Simulation summary

DFT (r2SCAN) gives Li2ZnSnTe4 in I-4 a magnetic moment of 0.00 μB per formula unit.
DFT (r2SCAN) predicts that Cs2NaYI6 in P21/c has a magnetic moment of 0.00 μB per formula unit.